First-principles data

Crystal	Symmetry	Case	Functional	Lattice thermal conductivity within one 100 nm grain (a) [W/(m K)]	Lattice thermal conductivity within one 100 nm grain (b) [W/(m K)]	Lattice thermal conductivity within one 100 nm grain (c) [W/(m K)]
mercury zinc selenide (HgZnSe₂)	Pmn2₁	300 K	r2SCAN+rVV10	0.99	0.43	0.58
Nb2NiSe2S4	C2/m	at 300 K	r2SCAN+rVV10	1.1	18	4.8